{"formula": "ordered Rb0.75K0.25BiO3", "sg": "P4/mmm", "xc": "r2SCAN", "cell volume [Å³]": 302.2, "number of atoms in the cell": 20}
{"formula": "Ga4AlP2Sb3", "sg": "R3m", "xc": "PET-OMat-S (machine-learned potential)", "cell volume (hexagonal axes) [Å³]": 791.0, "number of formula units Z": 3}
{"formula": "ScSbO4", "sg": "C2/m", "xc": "SevenNet-l3i5 (machine-learned potential)", "cell volume (24 atoms) [Å³]": 339.8, "volume per atom [Å³]": 14.16}
{"formula": "La2YAlO6", "sg": "P4/mmm", "xc": "r2SCAN", "cell volume [Å³]": 134.1, "number of formula units Z": 1}
{"formula": "CsSnH", "sg": "P21/m", "xc": "r²SCAN+rVV10", "cell volume [Å³]": 197.8, "number of atoms in the cell": 6}
{"formula": "ScNbO4", "sg": "P-4m2", "xc": "PBE", "cell volume (6 atoms) [Å³]": 64.62}
{"formula": "Na2ZrS3", "sg": "C2/m", "xc": "r2SCAN", "cell volume [Å³]": 508.3, "number of formula units Z": 4}
{"formula": "Sr2PdAgN", "sg": "P4/mmm", "xc": "LDA", "cell volume [Å³]": 105.3, "number of formula units Z": 1}
{"formula": "MoCu4", "sg": "I4/m", "xc": "r²SCAN+rVV10", "cell volume (10 atoms) [Å³]": 122.6}
{"formula": "La2LuAlS6", "sg": "R3", "xc": "optB88-vdW", "cell volume (hexagonal axes, 30 atoms) [Å³]": 688.1, "volume per atom [Å³]": 22.94}
{"formula": "Cs2BaNp2S7", "sg": "I4/mmm", "xc": "r²SCAN+rVV10", "cell volume (Z = 2) [Å³]": 739.0, "volume per atom [Å³]": 30.79}
{"formula": "ICl7", "sg": "P1", "xc": "rVV10", "cell volume [Å³]": 232.9, "number of atoms in the cell": 8}
{"formula": "half-Heusler TiCoSb", "sg": "F-43m", "xc": "r2SCAN", "cell volume [Å³]": 200.6, "number of atoms in the cell": 12}
{"formula": "LuBr2Cl", "sg": "C2", "xc": "r²SCAN+rVV10", "cell volume (16 atoms) [Å³]": 501.9}
{"formula": "NbWCo10", "sg": "P312", "xc": "PBEsol", "cell volume (12 atoms) [Å³]": 133.5}
{"formula": "Rb3NiO2", "sg": "P42/mnm", "xc": "SevenNet-0 (machine-learned potential)", "cell volume (12 atoms) [Å³]": 302.5}